r2SCAN predicts that BaMgTe2O7 (Ama2, no. 40) has an electron effective mass of 1.10 m0.
r²SCAN+rVV10 gives CsLiHg2Br6 (R-3) an electron effective mass of 0.54 m0.
r²SCAN+U predicts that Na3Sc3MoO8 (C2/m, no. 12) has an electron effective mass of 3.00 m0.
r²SCAN+U gives cubic K2Mn2(SO4)3 an electron effective mass of 0.55 m0.
r2SCAN predicts that Fr3LuF6 (I4/m, no. 87) has an electron effective mass of 0.40 m0.
r²SCAN+rVV10 gives Sc3AlGeO8 (Cm, no. 8) (remark: doubtful) an electron effective mass of 0.86 m0.
r²SCAN+rVV10 predicts that RbYSnCl6 (P312) has an electron effective mass of 2.80 m0.
HLE17 predicts that BeAg2SiTe4 (I-4, no. 82) (remark: doubtful) has an electron effective mass of 0.41 m0.
r2SCAN gives BaTiP2S8 (P-3, no. 147) an electron effective mass of 2.80 m0.
r²SCAN+rVV10 gives SrIn2Se4 (Cccm) an electron effective mass of 0.38 m0.
r²SCAN+rVV10 predicts that PdSe2S4Br2 (P-1) has an electron effective mass of 1.30 m0.
r²SCAN+rVV10 gives YPuNBr3 (C2/m, no. 12) an electron effective mass of 2.50 m0.